formula, symmetry, system, method, remark, result, experimental value
BiMgVO5, No. 14, tin-for-bismuth substitution, DD-RSH-CAM, further charges may be stable, (+/-) thermodynamic transition level above the valence band edge 3.17 eV; (+/-) thermodynamic transition level below the conduction band edge 2.47 eV, -
monoclinic hafnium dioxide, -, chromium interstitial, HSE06, -, (4+/3+) thermodynamic transition level above the valence band edge 0.53 eV; (4+/3+) thermodynamic transition level below the conduction band edge 5.19 eV; (3+/2+) thermodynamic transition level above the valence band edge 1.97 eV; (3+/2+) thermodynamic transition level below the conduction band edge 3.75 eV; (2+/+) thermodynamic transition level above the valence band edge 3.83 eV; (2+/+) thermodynamic transition level below the conduction band edge 1.89 eV, -
Ba2Ho(BO3)2Cl, No. 11, chlorine monovacancy, DD-RSH-CAM, 4f levels left out, (+/0) thermodynamic transition level above the valence band edge 5.56 eV; donor ionization energy (+/0) 2.23 eV; acceptor ionization energy (0/-) 6.43 eV; (0/-) thermodynamic transition level below the conduction band edge 1.36 eV, -
AuAsS, Pca21, Cl on S's site, HSE06, further charges may be stable, (+/-) thermodynamic transition level above the valence band edge 0.59 eV; (+/-) thermodynamic transition level below the conduction band edge 0.26 eV, -
Cu2Ga2SeS3, No. 5, fluorine-for-selenium substitution, r2SCAN with HSE06 band edges, -, (+/-) thermodynamic transition level above the valence band edge 1.33 eV; (+/-) thermodynamic transition level below the conduction band edge 0.60 eV, -
baddeleyite (zirconium oxide), -, lanthanum-for-zirconium substitution, r2SCAN, -, acceptor ionization energy (0/-) 0.16 eV, -
YGaS3, Ama2, S on Ga's site, r2SCAN+rVV10 with HSE06 band edges, further charges may be stable, (-/2-) thermodynamic transition level above the valence band edge 2.30 eV; (-/2-) thermodynamic transition level below the conduction band edge 0.55 eV, -
wurtzite aluminium nitride, No. 186, iron-for-aluminum substitution, HSE06, -, (+/0) thermodynamic transition level above the valence band edge 0.41 eV; donor ionization energy (+/0) 5.18 eV; acceptor ionization energy (0/-) 3.40 eV; (0/-) thermodynamic transition level below the conduction band edge 2.20 eV, "AlN (P63mc): defect level above the valence band = 3 eV (polycrystal, for Fe, acceptor, (-/0) transition, photoluminescence excitation spectroscopy)"
beta-gallia, No. 12, chlorine-for-oxygen substitution next to a hafnium-for-gallium substitution, r2SCAN, the host may rearrange around Cl_O–Hf_Ga(0); at or just beyond a band edge in HSE06, (2+/0) thermodynamic transition level above the valence band edge 3.52 eV, -
Al2O3, Pbcn, "C on O's site, site 8d at 0.15 0.39 0.4", HSE06, -, (-/2-) thermodynamic transition level above the valence band edge 5.05 eV; (-/2-) thermodynamic transition level below the conduction band edge 2.44 eV, -
Zn2SnSe4, No. 82, zinc-on-tin antisite defect, HSE06, further charges may be stable, (-/2-) thermodynamic transition level above the valence band edge 0.75 eV; (-/2-) thermodynamic transition level below the conduction band edge 1.02 eV, -
LiVO2(TeO3), P212121, Li on Te's site, HSE06, -, (+/-) thermodynamic transition level above the valence band edge 1.68 eV; (+/-) thermodynamic transition level below the conduction band edge 2.34 eV; (-/3-) thermodynamic transition level above the valence band edge 2.10 eV; (-/3-) thermodynamic transition level below the conduction band edge 1.92 eV, -
CrVO4-type indium orthophosphate, -, "fluorine-for-oxygen substitution, 8f site at (0, 0.25, 0.06)", DD-RSH-CAM, further charges may be stable, (+/0) thermodynamic transition level above the valence band edge 5.82 eV; donor ionization energy (+/0) 0.80 eV; acceptor ionization energy (0/-) 6.17 eV; (0/-) thermodynamic transition level below the conduction band edge 0.46 eV, -
Cs3ZnH5, I4/mcm, interstitial Cu, HSE06, -, (+/0) thermodynamic transition level above the valence band edge 2.98 eV; donor ionization energy (+/0) 0.73 eV; acceptor ionization energy (0/-) 3.30 eV; (0/-) thermodynamic transition level below the conduction band edge 0.41 eV, -
Er2HfS5, No. 62, cobalt-for-hafnium substitution, HSE06, 4f levels left out, acceptor ionization energy (0/-) 0.72 eV; (0/-) thermodynamic transition level below the conduction band edge 1.36 eV; (-/2-) thermodynamic transition level above the valence band edge 0.73 eV; (-/2-) thermodynamic transition level below the conduction band edge 1.35 eV, -
ZnInGaO4, R3m, Mg on In's site, r2SCAN with HSE06 band edges, -, acceptor ionization energy (0/-) 0.60 eV; (0/-) thermodynamic transition level below the conduction band edge 2.40 eV, -
Mg2Cd3TeS4, No. 119, "nitrogen-for-sulfur substitution, 4f site at (0, 0.5, 0.64)", DD-RSH-CAM, further charges may be stable, acceptor ionization energy (0/-) 0.49 eV; (0/-) thermodynamic transition level below the conduction band edge 1.82 eV, -
Cd2GeP4, No. 62, "selenium-for-phosphorus substitution, multiplicity 4, Wyckoff letter c, fractional position 0.1, 0.25, 0.96", DD-RSH-CAM, -, (+/0) thermodynamic transition level above the valence band edge 1.24 eV; donor ionization energy (+/0) 0.02 eV, -
amorphous LaAlO3, -, "As on O's site, mean over sites", r2SCAN, the same calculation in HSE06 failed its lab check; a learned potential made the glass, (+/0) thermodynamic transition level above the valence band edge 2.39 eV; acceptor ionization energy (0/-) 2.14 eV; (+/-) thermodynamic transition level above the valence band edge 2.27 eV, -
Ag2MgGeO4, No. 82, germanium-on-magnesium antisite defect, r2SCAN with HSE06 band edges, further charges may be stable, (2+/+) thermodynamic transition level above the valence band edge 1.79 eV; (2+/+) thermodynamic transition level below the conduction band edge 0.19 eV; donor ionization energy (+/0) 0.05 eV, -
AgZnAlF6, No. 163, indium-for-zinc substitution, r2SCAN with HSE06 band edges, further charges may be stable, (+/-) thermodynamic transition level above the valence band edge 3.10 eV, -
cubic indium digermanate, -, "oxygen monovacancy, 48f site at (0.42, 0.12, 0.12)", DD-RSH-CAM, further charges may be stable, (2+/+) thermodynamic transition level above the valence band edge 4.12 eV; (2+/+) thermodynamic transition level below the conduction band edge 0.03 eV; (+/0) thermodynamic transition level above the valence band edge 4.15 eV; donor ionization energy (+/0) 0.00 eV, -
Cu2CdSnSe2S2, No. 5, indium-for-cadmium substitution, HSE06, -, (+/0) thermodynamic transition level above the valence band edge 0.86 eV; donor ionization energy (+/0) 0.00 eV, -
Dy2ZnS4, No. 62, "fluorine-for-sulfur substitution, multiplicity 4, Wyckoff letter c, fractional position 0.07, 0.25, 0.74", HSE06, 4f levels left out, (+/-) thermodynamic transition level above the valence band edge 2.96 eV; (+/-) thermodynamic transition level below the conduction band edge 0.36 eV, -